First-principles data

Mg5Sb in #65 | r2SCAN | electronic density of states N(EF) with SO coupling 0.38 per eV per atom